First-principles data

RbAgPdCl₆ (space group #149) by r2SCAN+rVV10 => hole mass (in the ab plane) 19 m_e, hole mass (along c) 24 m_e
C₁₀H₈N₂O₂ (space group #15) by r2SCAN+rVV10 shifted to the HSE06 gap => onset of direct absorption at 1 per μm 3.70 eV, calculated onset above band gap 0.01 eV, onset of direct absorption at 10 per μm 3.77 eV, direct absorption at 589 nm 0.00 per μm, efficiency of an ideal solar cell 0.5 μm thick by direct absorption 0.5 %
BiCuO₂ (space group #11) by r2SCAN+rVV10 => shear modulus 23.2 GPa, Young's modulus 61.2 GPa, Poisson ratio 0.32, density 8.05 g/cm³, hydrostatic bulk modulus 52.9 GPa, universal anisotropy index 2.3
cubic RbBr(100)/trigonal Ge₂As₂Te₅(0001) heterojunction by r2SCAN+rVV10 with HSE06 band edges => valence offset (film less substrate) -2.03 eV, conduction offset (film less substrate) 2.88 eV
Sc₆FeBi₂ (space group #189) by r2SCAN meta-GGA => shear modulus 43.1 GPa, Young's modulus 107 GPa, Poisson ratio 0.24, density 5.94 g/cm³, hydrostatic bulk modulus 68.7 GPa, universal anisotropy index 0.35
β-NaFeO₂ by HSE06+D3 => calculated band gap 4.70 eV
Ba₂LaPt₄Sn₃ (space group #115) by r2SCAN meta-GGA => states at the Fermi level 0.49 per eV per atom
HfTiV₁₀ (space group #12) by AM05 (remark: doubtful: it includes the strain energy of another functional's geometry) => formation energy 0.08 eV/atom